DFT results

[r2SCAN] Na2Li2B2O5 (Cmcm), at 300 K: frequency ω at which the normalized cumulative κL of 100 nm grains reaches 50% = 128 cm^-1, frequency ω at which the normalized cumulative κL of 100 nm grains reaches 90% = 300 cm^-1
[r2SCAN] Ba4Pt3O9 (P1, no. 1): magnetic moment = 0.00 Bohr magnetons per atom